DFT results

SnAgLaCa [F-43m, No. 216] was studied in r²SCAN, where its bulk modulus equals 51 GPa.